Formula	Symmetry	Method	Result
PbMo2O6	P4/mmm, #123	DFT (PBEsol)	cell volume (Z = 1) 117.1 Å³; volume per atom 13.01 Å³
CaBiO(PO4)	P21/c	r2SCAN meta-GGA	volume of the unit cell 472.6 Å³; number of formula units Z 4
MgZnPt2O6	R3, #146	r2SCAN meta-GGA	conventional cell volume (hexagonal axes) 316.6 Å³; number of formula units Z 3
HfTi2PdNi3P4	Pm, #6	HSE03	cell volume V (11 atoms) 155.0 Å³; volume per atom 14.09 Å³
CaNiCN	P4/nmm, #129	MACE-MPA-0 (machine-learned potential)	cell volume V 91.65 Å³; number of formula units Z 2
PrAg3Se3	P-31m	HSE06 hybrid DFT	unit cell volume (14 atoms) 350.6 Å³
CH6F6N3Bi	R-3m, #166	r2SCAN+D3(BJ)	cell volume V (hexagonal axes) 1043 Å³; number of atoms in the cell 102
CaZrIr2	P4/mmm, #123	optB88-vdW	volume of the conventional unit cell (4 atoms) 76.44 Å³
RbK2LuV2O8	P-3m1	r2SCAN meta-GGA	unit-cell volume 227.6 Å³; number of atoms in the cell 14
M-type hexaferrite BaFe12O19	-	r2SCAN+U	unit-cell volume 702.1 Å³; number of formula units Z 2
RbKNaSb	P63mc, #186	DFT (PBEsol)	conventional cell volume 308.3 Å³; number of atoms in the cell 8
Sr2NbSnO6	P4/mmm, #123	SevenNet-l3i5 (machine-learned potential)	cell volume 139.1 Å³; number of formula units Z 1; volume per atom 13.91 Å³